Simulation summary

| Formula | Space group | System | experimental value | Method | Result |
|---|---|---|---|---|---|
| As2 Cd1 | I4122 | - | band gap = 1.0 eV (tetragonal) | GW (G0W0 from r2SCAN) | calculated smallest direct gap 1.41 eV; quasiparticle residue at the top of the valence band 0.77; quasiparticle weight at the conduction band minimum 0.79; calculated energy gap including spin-orbit interaction 0.82 eV; calculated spin-orbit-corrected direct band-gap energy 1.41 eV |
| C2H6N4O4PRb | Fdd2 | - | - | r2SCAN+rVV10 shifted to the HSE06 gap | absorption threshold for vertical transitions at α = 1 μm⁻¹ 7.03 eV; calculated onset–gap separation (E_onset − E_gap) 0.00 eV; absorption threshold for vertical transitions at α = 10 μm⁻¹ 7.04 eV; direct absorption coefficient at 589 nm 0.00 per μm; theoretical maximum power conversion efficiency of a 0.5 μm thick solar cell from direct absorption 0.0 % |
| Ba1 O2 | Cmce | conduction-band electrons | - | HSE06 + spin-orbit coupling | thermopower S with 1e+18 carriers/cm³ at 900 K -777 μV/K; thermopower S with 1e+19 carriers/cm³ at 900 K -578 μV/K; thermopower S with 1e+20 carriers/cm³ at 900 K -380 μV/K; thermopower S with 1e+21 carriers/cm³ at 900 K -185 μV/K |
| monoclinic Ni4B3 | - | - | - | r²SCAN | elastic stiffness constant C44 67.9 GPa; elastic stiffness constant C55 100 GPa; elastic stiffness constant C66 130 GPa; elastic stiffness constant C15 22.2 GPa; elastic stiffness constant C25 -39.0 GPa; elastic stiffness constant C35 -13.1 GPa |